First-principles data

MACE-MPA-0 (machine-learned potential) gives ZnCSe3 (space group No. 167) a ΔEf of 0.23 eV atom⁻¹.